Compound; Symmetry; Theory; Result
MgHgSeTe; Pmm2, #25; PBEsol; "unit cell volume 122.4 Å³; number of formula units Z 1; volume per atom 30.60 Å³"
HfMn4; I4/m, #87; r2SCAN; "volume of the conventional unit cell (10 atoms) 158.1 Å³; volume per atom 15.81 Å³"